With r2SCAN meta-GGA, we obtain for ScZr2H5 (P3m1) a unit cell volume (Z = 2) of 162.1 Å³.